Q: What does r2SCAN+U give for Sr2FeNpO6 (space group P21/c)?
A: The elastic stiffness C11 is 186 GPa, the elastic stiffness C12 is 87.8 GPa, the elastic stiffness C13 is 97.2 GPa, the elastic stiffness C22 is 158 GPa, the elastic stiffness C23 is 88.5 GPa and the elastic stiffness C33 is 220 GPa.

Task: estimate the r²SCAN result for intermetallic Ag₈ZnAl₂ (space group C2/m).
Answer: elastic stiffness C46 2.0 GPa

Q: What does r²SCAN give for Sr4Cu2O7 (space group P21/c)?
A: The elastic stiffness C44 is 71.9 GPa, the elastic stiffness C55 is 62.2 GPa, the elastic stiffness C66 is 61.6 GPa, the elastic stiffness C15 is 15.4 GPa, the elastic stiffness C25 is -1.6 GPa and the elastic stiffness C35 is 6.6 GPa.

Q: What does r2SCAN+rVV10 give for CsCeCdSe₃ (cesium cerium cadmium selenide) (space group Cmcm)?
A: The elastic stiffness C44 is 7.2 GPa, the elastic stiffness C55 is 21.9 GPa and the elastic stiffness C66 is 15.7 GPa.

Q: What does r2SCAN+rVV10 give for TaRhTe₄ (tantalum rhodium telluride) (space group Pmn2₁)?
A: The elastic stiffness C44 is 4.9 GPa, the elastic stiffness C55 is 18.9 GPa and the elastic stiffness C66 is 36.6 GPa.

Task: estimate the r2SCAN+rVV10 result for C₄H₆CdClN₂O₄P (space group P1̄).
Answer: elastic stiffness C44 11.6 GPa, elastic stiffness C55 8.9 GPa, elastic stiffness C66 20.1 GPa, elastic stiffness C14 -4.1 GPa, elastic stiffness C15 10.4 GPa and elastic stiffness C16 -10.6 GPa

Q: What does r2SCAN+rVV10 give for C₆H₆CdN₁₀O₂S (space group P1̄)?
A: The elastic stiffness C24 is -0.9 GPa, the elastic stiffness C25 is -2.6 GPa, the elastic stiffness C26 is -1.5 GPa, the elastic stiffness C34 is 1.0 GPa, the elastic stiffness C35 is -0.8 GPa and the elastic stiffness C36 is -3.2 GPa.

Task: estimate the r²SCAN result for intermetallic Ta₅Nb₄Au (space group P4/mmm).
Answer: elastic stiffness C11 278 GPa, elastic stiffness C12 152 GPa, elastic stiffness C13 155 GPa, elastic stiffness C33 261 GPa, elastic stiffness C44 41.9 GPa and elastic stiffness C66 62.2 GPa

Task: estimate the r²SCAN result for Er₃Co₂Ge₄ (erbium cobalt germanide) (space group C2/m).
Answer: elastic stiffness C44 56.0 GPa, elastic stiffness C55 53.7 GPa, elastic stiffness C66 82.8 GPa, elastic stiffness C15 6.8 GPa, elastic stiffness C25 11.2 GPa and elastic stiffness C35 -18.4 GPa

Task: estimate the r2SCAN+rVV10 result for BaMnSnSe₄ (barium manganese tin selenide) (space group Fdd2).
Answer: elastic stiffness C11 57.0 GPa, elastic stiffness C12 20.4 GPa, elastic stiffness C13 19.9 GPa, elastic stiffness C22 43.9 GPa, elastic stiffness C23 23.9 GPa and elastic stiffness C33 63.4 GPa

Task: estimate the r²SCAN result for Ca₄In₃Ge (calcium indium germanide) (space group Pmm2).
Answer: elastic stiffness C11 61.0 GPa, elastic stiffness C12 32.8 GPa, elastic stiffness C13 29.9 GPa, elastic stiffness C22 49.5 GPa, elastic stiffness C23 17.8 GPa and elastic stiffness C33 81.6 GPa

Q: What does r²SCAN give for Cu₂CdGeSe₃S (space group Cm)?
A: The elastic stiffness C44 is 35.2 GPa, the elastic stiffness C55 is 35.9 GPa, the elastic stiffness C66 is 16.0 GPa, the elastic stiffness C15 is -0.6 GPa, the elastic stiffness C25 is 0.3 GPa and the elastic stiffness C35 is -0.8 GPa.